Compound & Space group & Theory & Single-crystal elastic constant C11 [GPa] & Single-crystal elastic constant C12 [GPa] & Single-crystal elastic constant C13 [GPa] & Single-crystal elastic constant C22 [GPa] & Single-crystal elastic constant C23 [GPa] & Single-crystal elastic constant C33 [GPa] \\
\hline
orthorhombic Ga$_4$FeLa & Pmma & DFT-r2SCAN & 135 & 51.8 & 39.9 & 125 & 55.3 & 125 \\